Calculated properties

According to r²SCAN+rVV10, orthorhombic SrGd₂O₄(001) covered by cubic cadmium sulfide (110) has an ideal work of separation of 0.74 J m-2, a shortest interatomic distance across the interface of 2.19 angstrom and a dipole potential step across the interface of 0.89 eV. At the HSE level, CsNbTeO6 (space group Ima2) shows a theoretical lowest direct bandgap of 4.48 eV, a density of 5.43 g cm⁻³ and a formation energy with respect to competing phases of -85 meV/atom. According to r²SCAN+rVV10, silica(101) (P4₁2₁2) covered by orthorhombic Pd₂B(101) has a shortest interatomic distance across the interface of 1.34 angstrom. At the r²SCAN+D3(BJ) level, a freestanding sheet of Sr₂ZnO₂I₂ (space group I4/mmm, tetragonal) (1L nanosheet) shows a cleavage energy of 0.27 J m-2. According to HSE, Rb₂YTe₃O₁₂ (space group R-3m, rhombohedral) has a max abs(m) in O atomic spheres of 0.10 μB. At the r²SCAN level, NiIn₁₀S₁₀ (nickel indium sulfide) (space group Pbam, orthorhombic) shows a mean energy of the filled sulfur 3p states measured from the valence band edge of -2.58 eV. At the r²SCAN + spin-orbit coupling level, p-type transport in TiO(SO₄) (space group Pnma, orthorhombic) shows a Seebeck coefficient S at T = 900 K and doping concentration 1e+18 cm⁻³ of 760 uV/K, a Seebeck coefficient S at T = 900 K and doping concentration 1e+19 cm⁻³ of 561 uV/K, a Seebeck coefficient S at T = 900 K and doping concentration 1e+20 cm⁻³ of 362 uV/K and a Seebeck coefficient S at T = 900 K and doping concentration 1e+21 cm⁻³ of 159 uV/K. According to r²SCAN, Ti6Pt7Al16 (space group Fm-3m) has a Fermi-level density of states g(E_F) in the presence of SOC of 0.27 per eV per atom and a cohesive energy with SOC of 5.06 eV atom⁻¹. According to GGA-PBEsol, ordered CaZn₃Si₀.₅Ge₀.₅ (space group Amm2, orthorhombic) has an average volume per atom of 17.7 Å3/atom. According to HSE, HfP2O7 (space group Pnnm) has a theoretical lowest direct bandgap of 6.79 eV, a theoretical band gap with SOC of 6.75 eV and a theoretical minimum vertical band gap in the presence of SOC of 6.75 eV. According to r²SCAN, Y₃RhIr₂Al₂Sn (space group Amm2, orthorhombic) has a volume-normalized absorption cross section of a small nanosphere in water (400–700 nm) of 14 μm²/μm³ and a volume-normalized absorption cross section of a small nanosphere in water (700–1350 nm) of 5.9 μm²/μm³. At the r²SCAN level, the Fe-Co-Pt compound FeCoPt₆ (space group P4/mmm, tetragonal) shows a DOS(E_F) of 0.82 per eV per atom. According to r²SCAN, Mg₃Ni₂₀B₆ (magnesium nickel boride) (space group Fm-3m, cubic) has a volume-normalized absorption cross section of a small nanosphere in water (400–700 nm) of 19 μm²/μm³ and a volume-normalized absorption cross section of a small nanosphere in water (700–1350 nm) of 4.2 μm²/μm³. According to GW (G₀W₀@HSE06), ordered In₀.₂₅Al₀.₇₅P₀.₅Sb₀.₅ (space group Cmm2, orthorhombic) has a theoretical minimum direct band gap of 1.260 eV. At the HSE06 with spin-orbit coupling level, ZnB₁₂O₁₄(OH)₁₀ (space group P2₁/c, monoclinic) (cell and ions relaxed in r2SCAN+rVV10) shows a theoretical energy gap of 7.93 eV. According to r²SCAN, the Mg-Zr-Pd-Au compound MgZrPdAu (space group F-43m, cubic) has an imaginary part of the interband dielectric function at 0.5 eV of 88, an imaginary part of the interband dielectric function at 0.75 eV of 32, an imaginary part of the interband dielectric function at 1 eV of 16, an imaginary part of the interband dielectric function at 1.25 eV of 12, an imaginary part of the interband dielectric function at 1.5 eV of 8.5 and an imaginary part of the interband dielectric function at 2 eV of 9.1. At the r²SCAN level, the (101) face of ordered CuGa₀.₅Al₀.₅S₂ (space group I-4, tetragonal) shows a γ_surf of 0.57 J m-2. At the r²SCAN + spin-orbit coupling level, LaVGe (lanthanum vanadium germanide) (space group P4/nmm, tetragonal) shows a V orbital moment for magnetization along the a axis of -0.039 μB and a m_L(V) with spins along the c direction of -0.033 μB. At the r²SCAN+rVV10 level, the (0001) face of ordered Bi₂Se₀.₅S₂.₅ (space group R-3m, rhombohedral) shows a γ_surf of 0.14 J m-2. At the r²SCAN+rVV10 level, Y₃FeTe (yttrium iron telluride) (space group P2₁/m, monoclinic) shows an yttrium 4d density of states at the Fermi energy per eV per yttrium atom of 0.75, an iron 3d density of states at the Fermi energy per eV per iron atom of 0.68, a tellurium 5s density of states at the Fermi energy per eV per tellurium atom of 0.017 and a tellurium 5p density of states at the Fermi energy per eV per tellurium atom of 0.077. At the r²SCAN level, ordered AuIn₀.₅Ga₁.₅ (space group P-1, triclinic) shows an average Bader volume per Au atom of 24.0 Å3, an average Bader volume per In atom of 19.5 Å3 and an average Bader volume per Ga atom of 16.3 Å3. According to r²SCAN, Ca2PdCu3Ge4 (space group P-4m2) has a hyperbolic bandwidth of 0.00 eV and an average interband dielectric loss factor ε″ over the 800–2500 nm band of 33. At the r²SCAN shifted to the HSE06 gap level, NaAgMgF4 (space group Imma) shows a n_a(589 nm) of 1.47, a RI at 589 nm (along b) of 1.46 and a n_c(589 nm) of 1.47. At the r²SCAN level, Sc₇Pt₂S₂ (scandium platinum sulfide) (space group Imm2, orthorhombic) shows a cohesive energy with SOC of 5.33 eV atom⁻¹. At the r²SCAN level, KThP3O10 (space group P212121) shows a density of states effective mass for electrons of 35 m_0, a N_C (300 K) of 5.2e+21 cm⁻³, an energy difference between the first and second conduction bands of 0.00 eV, a hole mass of 9.5 m_0, a m_h* (DOS) of 14 m_0 and a N_v at 300 K of 1.3e+21 cm⁻³. At the r²SCAN level, Ti₆RhSe₂ (titanium rhodium selenide) (space group P-62m, hexagonal) shows an average Bader volume per Ti atom of 12.3 Å3, an average Bader volume per Rh atom of 24.8 Å3 and an average Bader volume per Se atom of 23.0 Å3. According to r²SCAN+rVV10, BaPaS3 (space group Pnma) has a main component V_zz of the EFG tensor at Ba of -4.77 ×10²¹ V/m², a η_Q(Ba) of 0.05, an abs(C_Q) for Ba of 27.2 MHz and a highest nuclear quadrupole resonance frequency of barium of 13.6 MHz. According to HSE06 + spin-orbit coupling, the In₀.₃₁₂₅Al₀.₆₈₇₅As/indium phosphide heterojunction on InP(001) has a CBO (InP − In₀.₃₁₂₅Al₀.₆₈₇₅As) of -0.489 eV, a VBO (In₀.₃₁₂₅Al₀.₆₈₇₅As − InP) of 0.164 eV, a theoretical bandgap of In₀.₃₁₂₅Al₀.₆₈₇₅As of 1.709 eV and a theoretical bandgap of InP of 1.384 eV. According to HSE06 + spin-orbit coupling, electrons in ScSnNbO6 (space group P42nm) has a (PF/τ)_max (300 K) of 5.4 ×10¹⁰ W/(m K² s), a (PF/τ)_max (600 K) of 15 ×10¹⁰ W/(m K² s) and a (PF/τ)_max (900 K) of 24 ×10¹⁰ W/(m K² s). According to r²SCAN, the Hf-Cu compound HfCu (space group P4/nmm, tetragonal) has an imaginary part of the interband dielectric function at 0.5 eV of 20, an imaginary part of the interband dielectric function at 0.75 eV of 19, an imaginary part of the interband dielectric function at 1 eV of 13, an imaginary part of the interband dielectric function at 1.25 eV of 11, an imaginary part of the interband dielectric function at 1.5 eV of 17 and an imaginary part of the interband dielectric function at 2 eV of 23. According to r²SCAN+rVV10 with HSE06 band edges, a monoclinic yttrium orthosilicate (10-1)/cubic beryllium sulfide (111)B heterostructure has a VBO (Y₂SiO₅ − BeS) of -3.03 eV and a CBO (Y₂SiO₅ − BeS) of -0.55 eV. At the r²SCAN level, the Ba-Pd compound Ba₃Pd₂ (space group C2/m, monoclinic) shows a density of 5.48 g cm⁻³ and a cohesive energy of 3.35 eV atom⁻¹.